First-principles data

| formula | symmetry | method | unit-cell volume (Z = 1) [Å³] |
|---|---|---|---|
| YZnGa5 | P4/mmm | DFT-LDA | 124.8 |